{"formula": "In₄NAs₃", "sg": "Pmm2, orthorhombic", "xc": "r2SCAN+D3(BJ)-ATM+SOC", "unit cell volume (Z = 1) [Å³]": 194.8, "volume per atom [Å³]": 24.35}
{"formula": "scheelite-type PbWO4", "sg": "I41/a", "xc": "r2SCAN+rVV10", "unit cell volume [Å³]": 354.7, "number of formula units Z": 4}
{"formula": "Pb₂FeNbO₆", "sg": "Fm-3m, cubic", "xc": "DFT-r2SCAN", "remark": "not the ground state", "unit cell volume (40 atoms) [Å³]": 511.6}
{"formula": "B₂AsP", "sg": "Pmc2₁, orthorhombic", "xc": "DFT-r2SCAN", "unit cell volume [Å³]": 101.0, "number of formula units Z": 2}
{"formula": "CdSc2SeS3", "sg": "R-3m", "xc": "r2SCAN+rVV10", "unit cell volume (hexagonal axes) [Å³]": 958.9, "number of formula units Z": 6, "volume per atom [Å³]": 22.83}
{"formula": "W2Ta3Ni", "sg": "P4/mmm", "xc": "r2SCAN+SOC", "unit cell volume (6 atoms) [Å³]": 95.98}
{"formula": "ordered NiBr₀.₅Cl₁.₅", "sg": "P1, triclinic", "xc": "r2SCAN+rVV10", "unit cell volume [Å³]": 125.7, "number of atoms in the cell": 6}
{"formula": "Cr₃In", "sg": "Pm-3n, cubic", "xc": "LAK", "unit cell volume [Å³]": 112.2, "number of atoms in the cell": 8}